{"compound": "BaPt4Si12", "space_group": "Im-3, #204", "method": "r2SCAN", "PDOS(EF) of barium 5d orbitals per eV per atom of Ba": 0.35, "PDOS(EF) of platinum 5d orbitals per eV per atom of Pt": 0.16, "PDOS(EF) of silicon 3p orbitals per eV per atom of Si": 0.61}
{"compound": "MgCu7", "space_group": "Fm-3m", "method": "r2SCAN", "PDOS(EF) of copper 3d orbitals per eV per atom of Cu": 0.099}
{"compound": "Fe2Pt3", "space_group": "Fdd2, #43", "method": "r2SCAN", "PDOS(EF) of iron 3d orbitals per eV per atom of Fe": 0.84, "PDOS(EF) of platinum 5d orbitals per eV per atom of Pt": 0.32}
{"compound": "V5Fe6Ga", "space_group": "Immm", "method": "r2SCAN", "PDOS(EF) of vanadium 3d orbitals per eV per atom of V": 0.81, "PDOS(EF) of iron 3d orbitals per eV per atom of Fe": 1.07, "PDOS(EF) of gallium 4s orbitals per eV per atom of Ga": 0.018, "PDOS(EF) of gallium 4p orbitals per eV per atom of Ga": 0.21}
{"compound": "Ti3WN4", "space_group": "Pm-3m, #221", "method": "r2SCAN", "PDOS(EF) of titanium 3d orbitals per eV per atom of Ti": 0.72, "PDOS(EF) of tungsten 5d orbitals per eV per atom of W": 1.08, "PDOS(EF) of nitrogen 2p orbitals per eV per atom of N": 0.15}
{"compound": "VCrFeGe", "space_group": "F-43m, #216", "method": "r2SCAN", "PDOS(EF) of vanadium 3d orbitals per eV per atom of V": 0.25, "PDOS(EF) of chromium 3d orbitals per eV per atom of Cr": 0.83, "PDOS(EF) of iron 3d orbitals per eV per atom of Fe": 0.80, "PDOS(EF) of germanium 4s orbitals per eV per atom of Ge": 0.001, "PDOS(EF) of germanium 4p orbitals per eV per atom of Ge": 0.020}
{"compound": "TaAlGe", "space_group": "Fdd2, #43", "method": "r2SCAN", "PDOS(EF) of tantalum 5d orbitals per eV per atom of Ta": 0.59, "PDOS(EF) of aluminum 3p orbitals per eV per atom of Al": 0.084, "PDOS(EF) of germanium 4s orbitals per eV per atom of Ge": 0.010, "PDOS(EF) of germanium 4p orbitals per eV per atom of Ge": 0.11}
{"compound": "MnIn2SbSe6", "space_group": "C2/c, #15", "method": "r2SCAN+rVV10", "PDOS(EF) of manganese 3d orbitals per eV per atom of Mn": 0.42, "PDOS(EF) of indium 5s orbitals per eV per atom of In": 0.010, "PDOS(EF) of indium 5p orbitals per eV per atom of In": 0.034, "PDOS(EF) of antimony 5s orbitals per eV per atom of Sb": 0.19, "PDOS(EF) of antimony 5p orbitals per eV per atom of Sb": 0.034, "PDOS(EF) of selenium 4p orbitals per eV per atom of Se": 0.35}
{"compound": "Ba2Au6GaGe", "space_group": "Immm, #71", "method": "r2SCAN", "PDOS(EF) of barium 5d orbitals per eV per atom of Ba": 0.42, "PDOS(EF) of gold 5d orbitals per eV per atom of Au": 0.049, "PDOS(EF) of gallium 4s orbitals per eV per atom of Ga": 0.048, "PDOS(EF) of gallium 4p orbitals per eV per atom of Ga": 0.30, "PDOS(EF) of germanium 4s orbitals per eV per atom of Ge": 0.067, "PDOS(EF) of germanium 4p orbitals per eV per atom of Ge": 0.31}
{"compound": "SrCuAl", "space_group": "P4/nmm", "method": "r2SCAN", "PDOS(EF) of strontium 4d orbitals per eV per atom of Sr": 0.73, "PDOS(EF) of copper 3d orbitals per eV per atom of Cu": 0.10, "PDOS(EF) of aluminum 3p orbitals per eV per atom of Al": 0.56}
{"compound": "YCo9Si2", "space_group": "I41/amd, #141", "method": "r2SCAN", "PDOS(EF) of yttrium 4d orbitals per eV per atom of Y": 0.50, "PDOS(EF) of cobalt 3d orbitals per eV per atom of Co": 0.70, "PDOS(EF) of silicon 3p orbitals per eV per atom of Si": 0.34}
{"compound": "La2Au6Ge3", "space_group": "P-62m", "method": "r2SCAN", "PDOS(EF) of lanthanum 5d orbitals per eV per atom of La": 0.62, "PDOS(EF) of lanthanum 4f orbitals per eV per atom of La": 0.10, "PDOS(EF) of gold 5d orbitals per eV per atom of Au": 0.12, "PDOS(EF) of germanium 4s orbitals per eV per atom of Ge": 0.030, "PDOS(EF) of germanium 4p orbitals per eV per atom of Ge": 0.50}
{"compound": "Y7Rh6Sn23", "space_group": "P-3m1", "method": "r2SCAN", "PDOS(EF) of yttrium 4d orbitals per eV per atom of Y": 0.24, "PDOS(EF) of rhodium 4d orbitals per eV per atom of Rh": 0.21, "PDOS(EF) of tin 5s orbitals per eV per atom of Sn": 0.032, "PDOS(EF) of tin 5p orbitals per eV per atom of Sn": 0.14}
{"compound": "Y5ScAu6", "space_group": "Immm, #71", "method": "r2SCAN", "PDOS(EF) of yttrium 4d orbitals per eV per atom of Y": 0.64, "PDOS(EF) of scandium 3d orbitals per eV per atom of Sc": 0.69, "PDOS(EF) of gold 5d orbitals per eV per atom of Au": 0.075}
{"compound": "LaMnZn11", "space_group": "C2/m, #12", "method": "r2SCAN", "PDOS(EF) of lanthanum 5d orbitals per eV per atom of La": 0.55, "PDOS(EF) of lanthanum 4f orbitals per eV per atom of La": 0.075, "PDOS(EF) of manganese 3d orbitals per eV per atom of Mn": 0.52, "PDOS(EF) of zinc 3d orbitals per eV per atom of Zn": 0.006}
{"compound": "La4Bi2SbAs", "space_group": "P2/m", "method": "r2SCAN+rVV10", "PDOS(EF) of lanthanum 5d orbitals per eV per atom of La": 0.064, "PDOS(EF) of lanthanum 4f orbitals per eV per atom of La": 0.017, "PDOS(EF) of bismuth 6s orbitals per eV per atom of Bi": 0.00, "PDOS(EF) of bismuth 6p orbitals per eV per atom of Bi": 0.073, "PDOS(EF) of antimony 5s orbitals per eV per atom of Sb": 0.00, "PDOS(EF) of antimony 5p orbitals per eV per atom of Sb": 0.050}
{"compound": "CaNiCuAs2", "space_group": "I-4m2", "method": "r2SCAN", "PDOS(EF) of calcium 3d orbitals per eV per atom of Ca": 0.15, "PDOS(EF) of nickel 3d orbitals per eV per atom of Ni": 0.52, "PDOS(EF) of copper 3d orbitals per eV per atom of Cu": 0.099, "PDOS(EF) of arsenic 4s orbitals per eV per atom of As": 0.026, "PDOS(EF) of arsenic 4p orbitals per eV per atom of As": 0.27}
{"compound": "Sc2Ti4Ga3C3", "space_group": "C2/c", "method": "r2SCAN", "PDOS(EF) of scandium 3d orbitals per eV per atom of Sc": 0.44, "PDOS(EF) of titanium 3d orbitals per eV per atom of Ti": 0.59, "PDOS(EF) of gallium 4s orbitals per eV per atom of Ga": 0.015, "PDOS(EF) of gallium 4p orbitals per eV per atom of Ga": 0.14, "PDOS(EF) of carbon 2p orbitals per eV per atom of C": 0.055}
{"compound": "LaYCuSi3", "space_group": "Fmmm, #69", "method": "r2SCAN", "PDOS(EF) of lanthanum 5d orbitals per eV per atom of La": 0.52, "PDOS(EF) of lanthanum 4f orbitals per eV per atom of La": 0.051, "PDOS(EF) of yttrium 4d orbitals per eV per atom of Y": 0.66, "PDOS(EF) of copper 3d orbitals per eV per atom of Cu": 0.068, "PDOS(EF) of silicon 3p orbitals per eV per atom of Si": 0.096}
{"compound": "LuNiH4", "space_group": "Cmcm, #63", "method": "r2SCAN", "PDOS(EF) of lutetium 5d orbitals per eV per atom of Lu": 0.32, "PDOS(EF) of lutetium 4f orbitals per eV per atom of Lu": 0.001, "PDOS(EF) of nickel 3d orbitals per eV per atom of Ni": 0.33, "PDOS(EF) of hydrogen 1s orbitals per eV per atom of H": 0.023}
{"compound": "Ag5In2", "space_group": "C2/c, #15", "method": "r2SCAN", "PDOS(EF) of silver 4d orbitals per eV per atom of Ag": 0.048, "PDOS(EF) of indium 5s orbitals per eV per atom of In": 0.13, "PDOS(EF) of indium 5p orbitals per eV per atom of In": 0.44}
{"compound": "Y2NiB10", "space_group": "Pbam, #55", "method": "r2SCAN", "PDOS(EF) of yttrium 4d orbitals per eV per atom of Y": 0.31, "PDOS(EF) of nickel 3d orbitals per eV per atom of Ni": 0.39, "PDOS(EF) of boron 2p orbitals per eV per atom of B": 0.091}
{"compound": "MgZr2C", "space_group": "P63/mmc, #194", "method": "r2SCAN", "PDOS(EF) of zirconium 4d orbitals per eV per atom of Zr": 0.98, "PDOS(EF) of carbon 2p orbitals per eV per atom of C": 0.15}
{"compound": "LaMgZn10", "space_group": "Pmmm, #47", "method": "r2SCAN", "PDOS(EF) of lanthanum 5d orbitals per eV per atom of La": 0.86, "PDOS(EF) of lanthanum 4f orbitals per eV per atom of La": 0.075, "PDOS(EF) of zinc 3d orbitals per eV per atom of Zn": 0.007}
{"compound": "NiAsS", "space_group": "Pmn21", "method": "r2SCAN", "PDOS(EF) of nickel 3d orbitals per eV per atom of Ni": 0.75, "PDOS(EF) of arsenic 4s orbitals per eV per atom of As": 0.083, "PDOS(EF) of arsenic 4p orbitals per eV per atom of As": 0.25, "PDOS(EF) of sulfur 3p orbitals per eV per atom of S": 0.23}
{"compound": "CaY2Pd2", "space_group": "P4/mbm, #127", "method": "r2SCAN", "PDOS(EF) of calcium 3d orbitals per eV per atom of Ca": 0.64, "PDOS(EF) of yttrium 4d orbitals per eV per atom of Y": 1.15, "PDOS(EF) of palladium 4d orbitals per eV per atom of Pd": 0.14}
{"compound": "TiVFe4", "space_group": "F-43m, #216", "method": "r2SCAN", "PDOS(EF) of titanium 3d orbitals per eV per atom of Ti": 1.43, "PDOS(EF) of vanadium 3d orbitals per eV per atom of V": 1.65, "PDOS(EF) of iron 3d orbitals per eV per atom of Fe": 0.77}
{"compound": "PtAuSn2", "space_group": "Pmmn, #59", "method": "r2SCAN", "PDOS(EF) of platinum 5d orbitals per eV per atom of Pt": 0.19, "PDOS(EF) of gold 5d orbitals per eV per atom of Au": 0.070, "PDOS(EF) of tin 5s orbitals per eV per atom of Sn": 0.069, "PDOS(EF) of tin 5p orbitals per eV per atom of Sn": 0.44}
{"compound": "MnFe3", "space_group": "Fm-3m, #225", "method": "r2SCAN", "PDOS(EF) of manganese 3d orbitals per eV per atom of Mn": 0.78, "PDOS(EF) of iron 3d orbitals per eV per atom of Fe": 0.74}
{"compound": "Ba6GaSi2", "space_group": "Immm, #71", "method": "r2SCAN", "PDOS(EF) of barium 5d orbitals per eV per atom of Ba": 0.17, "PDOS(EF) of gallium 4s orbitals per eV per atom of Ga": 0.006, "PDOS(EF) of gallium 4p orbitals per eV per atom of Ga": 0.63, "PDOS(EF) of silicon 3p orbitals per eV per atom of Si": 0.19}
{"compound": "MnFeAl2", "space_group": "I4/mmm, #139", "method": "r2SCAN", "PDOS(EF) of manganese 3d orbitals per eV per atom of Mn": 0.50, "PDOS(EF) of iron 3d orbitals per eV per atom of Fe": 0.74, "PDOS(EF) of aluminum 3p orbitals per eV per atom of Al": 0.24}
{"compound": "Pd2RhGe", "space_group": "Fmmm, #69", "method": "r2SCAN", "PDOS(EF) of palladium 4d orbitals per eV per atom of Pd": 0.42, "PDOS(EF) of rhodium 4d orbitals per eV per atom of Rh": 1.12, "PDOS(EF) of germanium 4s orbitals per eV per atom of Ge": 0.089, "PDOS(EF) of germanium 4p orbitals per eV per atom of Ge": 0.18}